Calculated properties

Q: What does DFT-LDA give for ordered Cs1.5Li1.5P (R-3m)?
A: The cell volume (hexagonal axes) is 697.2 Å³ and the number of atoms in the cell is 24.

Q: What does PET-OMat-S (machine-learned potential) give for Ga2AlN3 (Cm)?
A: The cell volume (24 atoms) is 273.0 Å³.